First-principles data

LDA gives Al2CuAg3(110) surface in P4mm (4.3-Å-thick slab) (remark: doubtful: it includes the strain energy of another functional's geometry) a surface energy γ of 1.28 J m-2.

r2SCAN predicts that BiZr2Sc(001) surface in Cmcm (4.3-Å-thick slab) has a surface energy γ of 1.34 J m-2.

r2SCAN gives Zn8GeSi7Sb16(105) surface in I-4 a surface energy γ of 0.64 J m-2.

r²SCAN+rVV10 gives the (-111) surface of KNaSb2Se4 in P1 a surface energy γ of 0.24 J m-2.

HISS gives SrHN(010) surface in Cmcm (12.6-Å-thick slab) (remark: doubtful: it includes the strain energy of another functional's geometry) a surface energy γ of 0.61 J m-2.

r2SCAN predicts that the (010) surface of Er2Pd3Ga5 in Cmc21 has a surface energy γ of 1.22 J m-2.

r2SCAN predicts that the (001) surface of MgGa2SnAs4 in I-42m has a surface energy γ of 0.79 J m-2.

r2SCAN predicts that W2PoO8(100) surface in Fd-3m has a surface energy γ of 0.22 J m-2.

r2SCAN gives Ag3BaF6(131) surface in Cmmm a surface energy γ of 0.31 J m-2.

PBEsol predicts that ZrSSe(010) surface in Pnma (5.8-Å-thick slab) has a surface energy γ of 0.95 J m-2.

r2SCAN predicts that FeWB(103) surface in Pnma has a surface energy γ of 3.34 J m-2.

r2SCAN gives In3PdSr(101) surface in I4mm a surface energy γ of 0.79 J m-2.

r2SCAN gives ZnMn3NbHf(11-20) surface in P63mc a surface energy γ of 2.09 J m-2.

PBEsol gives the (100) surface of Cu2InAlS4 in I-42m (10.8 Å film) a surface energy γ of 0.89 J m-2.

r2SCAN predicts that Ti2AlCs2BO8(100) surface in Pna21 has a surface energy γ of 0.74 J m-2.

r²SCAN+rVV10 predicts that BeCd4Se5(110) surface in I-4 (outermost layer half a plane of Se, subsurface Cd) has a surface energy γ of 0.61 J m-2.

r2SCAN predicts that Ir3MnCa2(01-12) surface in R-3m (outermost layer half a plane of MnIr, subsurface Ca) has a surface energy γ of 1.48 J m-2.

PBEsol predicts that InAgNi2(10-10) surface in P-3m1 (14.6-Å-thick slab) (remark: doubtful: the cells may differ in a second way, such as a distortion that only some of them made, so their differences needn't come from the stated change) has a surface energy γ of 1.40 J m-2.

r2SCAN gives AlNaSi(10-12) surface in P63/mmc (remark: perhaps lowered by a distortion) a surface energy γ of 0.46 J m-2.

PET-MAD-S 1.6+D3(BJ) (machine-learned potential) gives ZnCdTe2(110) surface in Pmc21 (7.7-Å-thick slab) a surface energy γ of 0.38 J m-2.

r2SCAN predicts that T′-CuNd2O4(103) surface (outermost layer half a plane of O, subsurface O and Nd) has a surface energy γ of 1.04 J m-2.

r2SCAN gives Cr2TbSi2C(113) surface in P4/mmm a surface energy γ of 1.75 J m-2.

r²SCAN+U gives NiLi2O3(001) surface in C2/m (spin polarization neglected) a surface energy γ of 1.27 J m-2.

HSE06 gives MoNbTi(11-20) surface in P3m1 (8.9-Å-thick slab) (remark: doubtful: it includes the strain energy of another functional's geometry) a surface energy γ of 2.41 J m-2.

r2SCAN gives Rh6Sn3B2Bi2(10-10) surface in P-62m a surface energy γ of 0.87 J m-2.

r2SCAN predicts that NbTi7Zn8F48(01-12) surface in R-3 has a surface energy γ of 0.33 J m-2.

r²SCAN+rVV10 gives the (10-10) surface of Hf5ZnSb3 in P63/mcm a surface energy γ of 1.45 J m-2.

r2SCAN predicts that the (221) surface of Nd3FeO6 in Cmc21 (remark: may be polar) has a surface energy γ of 1.06 J m-2.

r²SCAN+rVV10 gives Tl2Cs3Cl9(01-12) surface in R-3c (outermost layer half a plane of CsCl, subsurface 2 Cl) a surface energy γ of 0.29 J m-2.

r2SCAN predicts that xenotime YPO4(101) surface in I41/amd (outermost layer Y, subsurface 2 O) has a surface energy γ of 1.30 J m-2.

r2SCAN predicts that Hf2YN3(20-21) surface in P63mc has a surface energy γ of 2.02 J m-2.

r2SCAN gives Mo9Se11(10-11) surface in P63/m a surface energy γ of 0.33 J m-2.